First-principles data

We ran r2SCAN meta-GGA on AlAuSr (P2₁3, cubic) and found that its mean atoms-in-molecules (AIM) basin volume for Sr is 21.5 Å3, its mean atoms-in-molecules (AIM) basin volume for Au is 43.0 Å3 and its mean atoms-in-molecules (AIM) basin volume for Al is 15.0 Å3.

When Au₆Mg₂Ca (Immm, orthorhombic) is calculated with r2SCAN meta-GGA, the mean atoms-in-molecules (AIM) basin volume for Ca is 13.2 Å3, the mean atoms-in-molecules (AIM) basin volume for Mg is 6.3 Å3 and the mean atoms-in-molecules (AIM) basin volume for Au is 25.7 Å3.